Computed values

At the r²SCAN + SOC level, n-type carriers in sulvanite copper niobium selenide in P4̄3m, no. 215 shows an absolute Seebeck coefficient S(T = 300 K) at doping level N = 1e+18 cm⁻³ of -608 μV K⁻¹, an absolute Seebeck coefficient S(T = 300 K) at doping level N = 1e+19 cm⁻³ of -410 μV K⁻¹, an absolute Seebeck coefficient S(T = 300 K) at doping level N = 1e+20 cm⁻³ of -219 μV K⁻¹ and an absolute Seebeck coefficient S(T = 300 K) at doping level N = 1e+21 cm⁻³ of -73 μV K⁻¹.